r²SCAN run on Pd6SbTe2 (space group I4mm) finished: mean atomic volume = 19.2 Å³ per atom
r²SCAN+rVV10 run on Cs4HgBi2 intermetallic (space group C2/m, no. 12) finished: mean atomic volume = 49.0 Å³ per atom